Calculated properties

La4C3 (I-43d) by r2SCAN => unit-cell volume 616.0 Å³, number of atoms in the cell 28
MgZnSi2N4 (Pc) by PBEsol => volume of the unit cell (16 atoms) 167.2 Å³
MgY2Ni (No. 65) by vdW-DF3-opt1 => unit cell volume 181.2 Å³, number of formula units Z 2
ZnAl2Se3S (No. 8) by PET-OMat-S (machine-learned potential) => unit cell volume 331.5 Å³, number of formula units Z 2, volume per atom 23.68 Å³
Fr2RaP2O6 (No. 166) by r2SCAN => unit-cell volume (hexagonal axes) 670.9 Å³, number of atoms in the cell 33
VGe2 (I4/mmm) by PET-MAD-S 1.6 (machine-learned potential) => cell volume 85.85 Å³, number of atoms in the cell 6, volume per atom 14.31 Å³
HfMoGa (No. 107) by rSCAN => volume of the conventional unit cell 103.0 Å³, number of formula units Z 2, volume per atom 17.16 Å³
ScGa2AlN4 (No. 115) by PBE => conventional cell volume (8 atoms) 97.40 Å³, volume per atom 12.18 Å³
Zr2Ru5SiB2 (P4/mbm) by r2SCAN => unit cell volume (20 atoms) 261.0 Å³
Cs4Au4I3Br9 (No. 38) by r2SCAN => cell volume V (40 atoms) 1471 Å³
NbWFe4 (P63mc) by PBEsol => unit cell volume (Z = 2) 145.1 Å³
Ga4AsSb3 (R3m) by MACE-MPA-0 (machine-learned potential) => unit cell volume (hexagonal axes) 680.0 Å³, number of formula units Z 3